| Formula | Space group | Theory | Remark | Result |
|---|---|---|---|---|
| YMnFeGe2 | I-4m2 | MS-B86bl | other calculations of this phase find no net moment | magnetic moment per formula unit 5.00 μB |
| Y6WO12 | R-3 | HSEsol | - | magnetic moment 0.00 μB per formula unit |
| Ag2HgGeTeSe3 | Cm | r²SCAN | - | magnetic moment 0.00 μB per formula unit |
| NiCoTi2O6 | R3 | r2SCAN+U | - | magnetic moment 0.00 μB/formula unit |
| NiInSb | F-43m | DFT-LDA | - | total spin moment 0.00 μB/formula unit |
| Hg11TcTe4S8 | P1 | r2SCAN+rVV10 | - | total magnetic moment 0.00 μB/formula unit |
| UAg2Ge2 | I4/mmm | r²SCAN | other calculations of this phase find no net moment | magnetic moment 2.88 μB/formula unit |
| Fe3Zn | Cmmm | rev-vdW-DF2 | doubtful; other calculations of this phase find no net moment | total magnetic moment 2.61 μB per formula unit |